Computed values

Co<sub>3</sub>MnHf<sub>2</sub> (#166) was studied in PBEsol+DMFT, where its maximum PM-phase persistent d-shell moment equals 1.760 μB and its instantaneous d-shell moment (maximum over sites) equals 2.544 μB.
Within PBEsol+DMFT, Fe<sub>2</sub>TiSr<sub>3</sub>O<sub>9</sub> (#123) (under uniaxial strain of +1.6% in the [110] direction) is found to have a maximum PM-phase persistent d-shell moment of 3.747 μB and an instantaneous d-shell moment (maximum over sites) of 3.909 μB.
Within PBEsol+DMFT, W substituting for Ti (site 2 of 2) in Ti2Ir2Co2ZnGa (P-4m2) (1 in 8) is found to have a maximum PM-phase persistent d-shell moment of 0.679 μB and an instantaneous d-shell moment (maximum over sites) of 1.562 μB.
Within PBEsol+DMFT, Co<sub>6</sub>NiRu (#25) is found to have a maximum PM-phase persistent d-shell moment of 0.754 μB, an instantaneous d-shell moment (maximum over sites) of 1.615 μB and a quasiparticle mass enhancement 1/Z of 1.964.
Within PBEsol+DMFT, ZrNiF<sub>6</sub> (#148) is found to have a maximum PM-phase persistent d-shell moment of 1.927 μB and an instantaneous d-shell moment (maximum over sites) of 1.946 μB.
Co<sub>2</sub>DyBC (#107) was studied in PBEsol+DMFT, where its maximum PM-phase persistent d-shell moment equals 0.022 μB, its instantaneous d-shell moment (maximum over sites) equals 1.423 μB and its quasiparticle mass enhancement 1/Z equals 1.129.
MoSi<sub>2</sub> (#123) (at the lattice parameters of FeSi<sub>2</sub>) was studied in PBEsol+DMFT, where its maximum PM-phase persistent d-shell moment equals 0.125 μB, its instantaneous d-shell moment (maximum over sites) equals 1.651 μB and its quasiparticle mass enhancement 1/Z equals 1.092.
ZnRhIrSi(110) (#216) (4.2 Å slab) was studied in PBEsol+DMFT, where its maximum PM-phase persistent d-shell moment equals 0.087 μB, its instantaneous d-shell moment (maximum over sites) equals 1.128 μB and its quasiparticle mass enhancement 1/Z equals 1.076.
Nb2AgTe4 (P3m1) was studied in PBEsol+DMFT, where its maximum PM-phase persistent d-shell moment equals 0.266 μB, its instantaneous d-shell moment (maximum over sites) equals 1.776 μB and its quasiparticle mass enhancement 1/Z equals 1.179.
GaNiRuSi (#47) was studied in PBEsol+DMFT, where its maximum PM-phase persistent d-shell moment equals 0.068 μB, its instantaneous d-shell moment (maximum over sites) equals 1.411 μB and its quasiparticle mass enhancement 1/Z equals 1.162.
Within PBEsol+DMFT, the neutral iron vacancy in IrFeTi<sub>2</sub> (#123) (32-atom host supercell) is found to have a maximum PM-phase persistent d-shell moment of 0.631 μB and an instantaneous d-shell moment (maximum over sites) of 1.773 μB.
Pt<sub>2</sub>TiMg (#123) was studied in PBEsol+DMFT, where its maximum PM-phase persistent d-shell moment equals 0.285 μB, its instantaneous d-shell moment (maximum over sites) equals 1.609 μB and its quasiparticle mass enhancement 1/Z equals 1.257.